First-principles data

## La2 Pd2 Zn1 [P4/mbm]
r²SCAN results
absorptive part of the interband relative permittivity at 0.5 eV: 70
absorptive part of the interband relative permittivity at 0.75 eV: 50
absorptive part of the interband relative permittivity at 1 eV: 46
absorptive part of the interband relative permittivity at 1.25 eV: 28
absorptive part of the interband relative permittivity at 1.5 eV: 20
absorptive part of the interband relative permittivity at 2 eV: 13

## Ag2 Fe1 Ge1 Se4 [Pmn2_1]
r²SCAN results
bulk modulus B_0: 53 GPa

## Ac1 Li2 O1 P1 [Cmcm]
r²SCAN results
energy above the convex hull: 22 meV per atom
cohesive energy of the solid: 4.45 eV per atom
ρ_calc: 5.96 g/cc
formation energy with SOC: -1.865 eV per atom

## Ag3 Y3 Zn2 [P-62m]
r²SCAN results
principal EFG component V_zz at the Y site: 5.12 ×10²¹ V/m²
asymmetry parameter η of the Y EFG tensor: 0.21
principal EFG component V_zz at the Ag site: 14.9 ×10²¹ V/m²
asymmetry parameter η of the Ag EFG tensor: 0.01
principal EFG component V_zz at the Zn site: 1.02 ×10²¹ V/m²
asymmetry parameter η of the Zn EFG tensor: 0.00